Y4C3 (I-43d) by r2SCAN => electron–LO-phonon coupling constant αe 0.665, electron polaron binding energy 28 meV, electron effective mass including polaronic renormalisation 0.34 m_e, Fröhlich coupling constant α for holes 0.604, h⁺ polaron binding energy 25 meV, polaron-renormalised hole mass 0.29 m_e
C4H12O14P2Zn (P-1) by r2SCAN+rVV10 and r2SCAN => electron–LO-phonon coupling constant αe 6.59, Fröhlich coupling constant α for holes 7.85, mean polar LO phonon energy 64 meV
Mg(BF4)2 (magnesium tetrafluoroborate) (C2/m) by r2SCAN+rVV10 and r2SCAN => electron–LO-phonon coupling constant αe 2.82, electron polaron binding energy 244 meV, electron effective mass including polaronic renormalisation 1.1 m_e, mean polar LO phonon energy 83 meV
Ca3Ga2Ge4O14 (calcium gallogermanate) (C2) by r2SCAN => electron–LO-phonon coupling constant αe 3.06, electron polaron binding energy 140 meV, electron effective mass including polaronic renormalisation 0.74 m_e, mean polar LO phonon energy 44 meV